DFT results

compound & space group & system & functional & result \\
\hline
NiSbSe & Pmn21 & on the lattice of CuSbSe & DFT-PBEsol & dimensionless electron–phonon coupling λ$_{el}$-ph 0.366; 300 K electron mean free path 6.111 nm \\
half-Heusler titanium cobalt antimonide & - & - & BEEF-vdW & elastic modulus C$_{33}$ 252 GPa; elastic modulus C$_{44}$ 67.3 GPa; elastic modulus C$_{66}$ 67.3 GPa \\